DFT results

The (010) surface of NiSi (space group No. 63) was studied in learned potential, on a structure that it relaxed and DFT didn't, where its machine-learning force field (MLFF) adsorption energy ΔE_ads of H at a geometry relaxed only with the MLFF equals -0.22 eV, its machine-learning force field (MLFF) adsorption energy ΔE_ads of S at a geometry relaxed only with the MLFF equals -0.63 eV and its E_ads(H) − E_ads(S) from an MLIP (MLIP-relaxed structure, no DFT relaxation) equals 0.41 eV.